Simulation summary

DFT-r2SCAN predicts that SrLu2Al2O7 (I4/mmm) has a modulus of elasticity in shear of 118.6 GPa and a Young's modulus E of 296 GPa.
DFT-r2SCAN gives K2Sr(SeO4)2 (R-3m) a modulus of elasticity in shear of 22 GPa and a Young's modulus E of 57 GPa.
DFT-r2SCAN gives ScMg2Si2 (P4/mmm) a modulus of elasticity in shear of 28 GPa and a Young's modulus E of 75 GPa.
DFT-PBE gives ZrIrGa (Pnma) a modulus of elasticity in shear of 36 GPa and a Young's modulus E of 100 GPa.
DFT-r2SCAN gives Sm4YbNi2B6 (R-3m) a modulus of elasticity in shear of 64.2 GPa and a Young's modulus E of 155 GPa.
DFT-r2SCAN predicts that La6MgIn (Fm-3m) has a modulus of elasticity in shear of 21 GPa and a Young's modulus E of 53 GPa.
DFT-r2SCAN gives Ba2AuInO4 (P4/mmm) a modulus of elasticity in shear of 22 GPa and a Young's modulus E of 61 GPa.
DFT-r2SCAN predicts that HfPt2 (I4/mmm) has a modulus of elasticity in shear of 58 GPa and a Young's modulus E of 160 GPa.
DFT-PBE gives Ti5SnS4 (P-6m2) a modulus of elasticity in shear of 81 GPa and a Young's modulus E of 201 GPa.
DFT-r2SCAN gives B2 HfRu a modulus of elasticity in shear of 109 GPa and a Young's modulus E of 278 GPa.
DFT-PBE gives Gd2NiZn3 (Pmc21) a modulus of elasticity in shear of 23.6 GPa and a Young's modulus E of 64 GPa.
r²SCAN+rVV10 gives LiBF4 (P-42m) a modulus of elasticity in shear of 9 GPa and a Young's modulus E of 25 GPa.
DFT-r2SCAN gives Co2BeGe2 (P-4c2) a modulus of elasticity in shear of 72 GPa and a Young's modulus E of 188 GPa.
DFT-r2SCAN predicts that ordered Ga0.5Al1.5O3 (R3) has a modulus of elasticity in shear of 146 GPa and a Young's modulus E of 367 GPa.
r²SCAN+rVV10 predicts that CuSeO3 (P4/nmm) has a modulus of elasticity in shear of 26 GPa and a Young's modulus E of 68.5 GPa.
r²SCAN+rVV10 predicts that Mg11Bi8 (P-3m1) has a modulus of elasticity in shear of 8 GPa and a Young's modulus E of 22 GPa.